First-principles data

Crystal & Symmetry & Theory & Remark & Result \\
\hline
Mn$_{4}$Zn$_{3}$GaGe$_{4}$ & Amm2 & HSE06 & doubtful & unit cell volume (Z = 2) 412.6 Å³ \\
MoRu$_{3}$Al$_{2}$ & P4/mmm & r2SCAN & - & unit cell volume (Z = 1) 82.63 Å³ \\
CuAu-I-type platinum manganese & - & r2SCAN & - & unit cell volume (Z = 1) 29.38 Å³; volume per atom 14.69 Å³ \\
Na$_{2}$TaNbO$_{6}$ & R$\bar{3}$ & PBEsol & - & unit cell volume (hexagonal axes, 30 atoms) 355.8 Å³; volume per atom 11.86 Å³ \\
Ga$_{2}$NSb & P$\bar{4}$m2 & PBEsol+D3(BJ) & - & unit cell volume (Z = 1) 73.88 Å³; volume per atom 18.47 Å³ \\
BaGa$_{2}$Si$_{2}$O$_{8}$ & C2/c & RPBE & - & unit cell volume 1639 Å³; number of formula units Z 8 \\
Ti$_{4}$VMo$_{3}$C$_{8}$ & R$\bar{3}$m & PBEsol & - & unit cell volume (hexagonal axes) 470.4 Å³; number of formula units Z 3; volume per atom 9.800 Å³ \\
Ca$_{3}$O$_{2}$(OH)$_{2}$ & R$\bar{3}$m & r2SCAN+rVV10 & - & unit cell volume (hexagonal axes) 318.1 Å³; number of formula units Z 3 \\
SnPb$_{4}$Si & Cm & SevenNet-l3i5 (machine-learned potential) & doubtful: it relaxed to a cell whose proportions differ from the given one's by over 8% & unit cell volume (12 atoms) 460.9 Å³ \\
Pb6S3Se2Te & P2/m & PBEsol & - & unit cell volume (Z = 1) 334.6 Å³ \\
TaWCN & Pmm2 & rVV10 & - & unit cell volume 88.03 Å³; number of formula units Z 2 \\
A15 Nb$_{3}$Ga & Pm$\bar{3}$n & PBEsol & - & unit cell volume 134.1 Å³; number of formula units Z 2; volume per atom 16.76 Å³ \\
Sr$_{2}$Pd$_{4}$SnGe$_{3}$ & P$\bar{4}$m2 & PBEsol & - & unit cell volume 201.1 Å³; number of atoms in the cell 10 \\
CaMo$_{2}$O$_{5}$ & P2$_{1}$/m & HSE03 & doubtful: the cell isn't fully relaxed & unit cell volume 207.5 Å³; number of atoms in the cell 16 \\
Ta$_{3}$V$_{2}$ & I4/mmm & HSE06 & - & unit cell volume 161.7 Å³; number of atoms in the cell 10; volume per atom 16.17 Å³ \\
2H-AgInO2 & P63/mmc & LDA & - & unit cell volume (Z = 2) 112.6 Å³; volume per atom 14.08 Å³ \\